First-principles data

compound; symmetry; functional; remark; result
NiPd2F9; P321; r2SCAN+U; -; net magnetic moment 1.00 μB/formula unit
VNb₃Mn₂O₁₂; Pc; r2SCAN+U; -; total spin moment 5.00 μB/formula unit
ZrNiF₆; Fm3̄m; r2SCAN+rVV10; other calculations of this phase find no net moment; magnetic moment per formula unit 2.0 μB
Sn₂NiFe₉; Cmmm; DFT (PBEsol); another spin order may be lower; magnetic moment per formula unit 21.41 μB